{"formula": "HfVRh6", "sg": "P4/mmm", "xc": "r2SCAN", "bulk modulus [GPa]": 258}
{"formula": "BaMgOS", "sg": "P6_3mc", "xc": "PBEsol", "theoretical band gap [eV]": 3.24}
{"formula": "Zn2LaBiO6", "sg": "R-3", "xc": "HSE06", "electron effective mass [m_e]": 0.45}
{"formula": "TiMn3", "sg": "C2/m", "xc": "r2SCAN", "electrons per atom (filled shells, Ti 3d)": 2.9, "band centre from the Fermi level (filled shells, Ti 3d) [eV]": -1.43, "electrons per atom (filled shells, Mn 3d)": 5.7, "band centre from the Fermi level (filled shells, Mn 3d) [eV]": -2.84}
{"formula": "ScP2O7", "sg": "P2_1", "xc": "r2SCAN", "other spins edge below the valence band top [eV]": 0.44, "other spins edge above the conduction band bottom [eV]": 5.49}
{"formula": "Cs4PCl", "sg": "R-3m", "xc": "r²SCAN+rVV10", "volume [Å³/atom]": 47.3}
{"formula": "TiNb5Mn6", "sg": "Immm", "xc": "r2SCAN", "interband ε2 (3 eV)": 29, "interband ε2 (5 eV)": 16}
{"formula": "CaAu4Zn2", "sg": "I4/mmm", "xc": "r2SCAN", "states at the Fermi level per eV per atom of its element (Ca 3d)": 0.33, "states at the Fermi level per eV per atom of its element (Au 5d)": 0.053, "states at the Fermi level per eV per atom of its element (Zn 3d)": 0.006}